Calculated properties

Formula & Symmetry & Theory & Result \\
\hline
tetragonal Nb$_2$Al & I4/mmm & DFT (PBEsol) & unit cell volume 102.3 Å³; number of atoms in the cell 6 \\
tetragonal TaNb$_3$CN$_3$ & P4mm & DFT (PBEsol) & unit cell volume 85.11 Å³; number of atoms in the cell 8 \\
Ti3SnO8 & Cmmm & DFT (r2SCAN) & unit cell volume (Z = 2) 259.9 Å³ \\
rhombohedral Ta$_3$V$_3$RhNi & R3 & hybrid DFT (HSE06) & unit cell volume (hexagonal axes, 24 atoms) 353.4 Å³; volume per atom 14.73 Å³ \\
tetragonal FePt$_3$Pd$_{12}$ & P4/mmm & EAM (force field) & unit cell volume (16 atoms) 231.6 Å³ \\
SnBi4S7 & Cm & r²SCAN+rVV10 & unit cell volume (Z = 2) 615.5 Å³ \\
orthorhombic Hf$_3$Ga$_3$Al$_4$Tl$_2$ & F222 & DFT (r2SCAN) & unit cell volume 876.8 Å³; number of atoms in the cell 48; volume per atom 18.27 Å³ \\
tetragonal HfTiRh$_2$As$_2$ & P$\bar{4}$m2 & r²SCAN+rVV10 & unit cell volume 104.6 Å³; number of formula units Z 1 \\
orthorhombic NaMnP & Pnma & DFT (r2SCAN) & unit cell volume (Z = 4) 214.3 Å³ \\
orthorhombic CoFe$_3$In$_3$SnO$_{12}$ & Cmc2$_1$ & r²SCAN+U & unit cell volume 948.0 Å³; number of atoms in the cell 80 \\
tetragonal Ca$_2$SnS$_4$ & P$\bar{4}$ & r²SCAN+rVV10 & unit cell volume 188.0 Å³; number of atoms in the cell 7; volume per atom 26.85 Å³ \\
trigonal DyGeTe$_3$ & P$\bar{3}$1m & HSE06+D3(BJ) & unit cell volume (10 atoms) 309.6 Å³ \\